Compound; Space group; Theory; Result
In2GeS; I-42d; HSE06; "cell volume V (16 atoms) 446.0 Å³; volume per atom 27.88 Å³"
Ru2Br5Cl; Amm2; r2SCAN+rVV10; "cell volume V (16 atoms) 412.3 Å³; volume per atom 25.77 Å³"
chromium manganese sulfide (CrMn3S6); R-3; MACE-MPA-0 (machine-learned potential); conventional cell volume (hexagonal axes, Z = 3) 511.5 Å³
Sc4PtIn3; P4/mmm; PBEsol; "unit-cell volume 164.8 Å³; number of formula units Z 1"